First-principles data

- La8NbV7O32 (P1): HSE06 cell volume (Z = 1) 673.4 Å³, volume per atom 14.03 Å³
- La3 Ni1 Sn2 (Pnma): r2SCAN cell volume (Z = 4) 718.3 Å³
- Ag1 Sn5 (Cmmm): AM05 cell volume 296.1 Å³, number of formula units Z 2, volume per atom 24.68 Å³
- Be1 Mg3 Te4 (P-43m): r2SCAN cell volume 246.0 Å³, number of formula units Z 1, volume per atom 30.75 Å³
- Lu2 O9 Pm4 (Cm): r2SCAN cell volume 436.2 Å³, number of formula units Z 2
- As2 Cr1 Mn2 O2 Sr2 (I4/mmm): r2SCAN cell volume 317.3 Å³, number of formula units Z 2, volume per atom 17.63 Å³
- Mo2 Ti1 (I4/mmm): r2SCAN cell volume (Z = 2) 94.21 Å³, volume per atom 15.70 Å³
- F1 Rb1 (Cmcm): r2SCAN cell volume 318.7 Å³, number of atoms in the cell 16, volume per atom 19.92 Å³